Simulation summary

formula	space group	case	functional	remark	result
ordered W0.5Mo0.5Se2	No. 187	Ni substituting for W	r2SCAN+rVV10 with HSE06 band edges	further charges may be stable	zero-phonon line for hole capture in charge state -1 0.73 eV; E_rel (h⁺ capture at q = -1) 0.05 eV; vertical emission energy for radiative hole capture by the -1 state 0.68 eV; PL FWHM (300 K, hole capture, initial charge -1) 0.12 eV
1L-Ca(OH)2/1L-WTeS	-	-	HSE06 with r2SCAN's spin-orbit shift	-	calculated bandgap of WTeS 1.65 eV; calculated bandgap of Ca(OH)2 5.13 eV
LuSc2Pt3	No. 65	-	r²SCAN	-	theoretical density 12.79 g/cm3; decomposition energy (negative if stable) 32 meV per atom; cohesive energy per atom 6.21 eV/atom; DOS at the Fermi level 0.52 per eV per atom
CuCo11O16	No. 10	-	r2SCAN+U shifted to the HSE06 gap	-	calculated absorption onset relative to the band gap 0.16 eV; absorption threshold for vertical transitions at α = 10 μm⁻¹ 2.43 eV; absorption coefficient at 589 nm from direct transitions 0.00 per μm; η_max of an ideal 0.5 μm thick solar cell (direct transitions only) 16.6 %
DyBi2O4I	P4/mmm	electrons	HSE	-	thermopower at 300 K for a doping level of 1e+18 cm⁻³ -316 μV/K; thermopower at 300 K for a doping level of 1e+19 cm⁻³ -138 μV/K; thermopower at 300 K for a doping level of 1e+20 cm⁻³ -36 μV/K
In (101)/Ti2AlN (0001), coincidence cell 2	-	-	r2SCAN+rVV10	-	work of separation 2.85 J/m²; shortest interfacial contact distance 2.76 Å; work function of In minus that of Ti2AlN -0.964 eV
P63/mmc Ti(10-10) on I41/amd Mo2N(001)	-	-	r2SCAN+rVV10	-	work of separation 4.87 J/m²; shortest interfacial contact distance 2.00 Å; work function of Ti minus that of Mo2N 0.145 eV
La2Zr2Cu2O	No. 139	-	r²SCAN	-	−ΔE for reaction with Mg(s) 0.25 eV per Mg atom; mass of Mg taken up in step 1 relative to initial sample mass 2.6 %